DFT results

Within r²SCAN+rVV10, Pca21 HfO2(210) on Fm-3m Pt(111) (remark: this method missed its lab check) is found to have an out-of-plane static εr of the film of 19.6.